{"formula": "Pd5Ag2Au5", "sg": "P-4m2", "case": "spin-orbit: if heavy", "xc": "the Boltzmann equation for a metal (on r2SCAN's electron-phonon coupling, with PBEsol's spin-orbit correction)", "phonon contribution to the electrical resistivity at 300 K at the r2SCAN level, with any spin-orbit coupling (SOC) correction included [μΩ-cm]": 3.93, "phonon-limited resistivity at 300 K along the most conductive direction (r2SCAN, with any spin-orbit correction) [μΩ-cm]": 3.44, "resistivity anisotropy ρ_max/ρ_min (r2SCAN, with any spin-orbit correction)": 1.59, "electron λ_mfp (300 K, r2SCAN, any SOC correction applied) [nm]": 56.4, "Drude relaxation time at 300 K [fs]": 69.8, "line resistivity at 8 nm linewidth and 300 K (square cross-section, r2SCAN with any spin-orbit coupling correction) [μΩ-cm]": 34.3}
{"formula": "Ac2MgIn", "sg": "Fm-3m", "case": "spin-orbit: if heavy", "xc": "the Boltzmann equation for a metal (on r2SCAN's electron-phonon coupling, with PBEsol's spin-orbit correction)", "phonon contribution to the electrical resistivity at 300 K at the r2SCAN level, with any spin-orbit coupling (SOC) correction included [μΩ-cm]": 93.09, "phonon-limited resistivity at 300 K along the most conductive direction (r2SCAN, with any spin-orbit correction) [μΩ-cm]": 93.09, "resistivity anisotropy ρ_max/ρ_min (r2SCAN, with any spin-orbit correction)": 1.00, "electron λ_mfp (300 K, r2SCAN, any SOC correction applied) [nm]": 5.4, "Drude momentum relaxation time of electrons at 300 K in r2SCAN, with any spin-orbit coupling correction included [fs]": 7.9, "line resistivity at 8 nm linewidth and 300 K (square cross-section, r2SCAN with any spin-orbit coupling correction) [μΩ-cm]": 137.9}